DFT results

Crystal	Space group	Method	Result
Li2OsO5	Cm	r²SCAN+rVV10	unit cell volume (Z = 2) 209.3 Å³
CdZnSn2O6	R3	DFT (PBE)	unit cell volume (hexagonal axes) 382.1 Å³; number of formula units Z 3
Sn4Ge10SiC	P1	r2SCAN meta-GGA	unit cell volume (16 atoms) 380.3 Å³; volume per atom 23.77 Å³
Rb3KH4	Cmmm	AM05	unit cell volume (16 atoms) 421.0 Å³; volume per atom 26.31 Å³
green phase BaEr2CuO5	-	DFT-LDA	unit cell volume (Z = 4) 454.7 Å³
MgMoN2	R-3m	r2SCAN meta-GGA	unit cell volume (hexagonal axes) 118.1 Å³; number of formula units Z 3
ScInCaSe3	Cmcm	r²SCAN0	unit cell volume (Z = 4) 649.0 Å³; volume per atom 27.04 Å³
Y2Ag2Te	Amm2	DFT (PBEsol)	unit cell volume (Z = 2) 255.3 Å³
Lu3Mn3Ga2Si	P-62m	r2SCAN meta-GGA	unit cell volume (Z = 1) 168.8 Å³
MnVB6	Cm	HSE06 hybrid DFT	unit cell volume 121.1 Å³; number of formula units Z 2; volume per atom 7.569 Å³
CoCuAl	P4mm	r2SCAN meta-GGA	unit cell volume (6 atoms) 70.62 Å³
KBiIn2I5Cl	P1	PET-MAD-S 1.6 (machine-learned potential)	unit cell volume (10 atoms) 446.7 Å³; volume per atom 44.67 Å³
CaLa2Te3	P-3m1	SevenNet-l3i5 (machine-learned potential)	unit cell volume 203.6 Å³; number of atoms in the cell 6
LiAlSiS4	I-4	r²SCAN+rVV10	unit cell volume (Z = 2) 292.6 Å³
ScFe	Pmc21	r2SCAN meta-GGA	unit cell volume (48 atoms) 823.2 Å³
NaCl-type SrO	-	vdW-DF-cx	unit cell volume (8 atoms) 135.5 Å³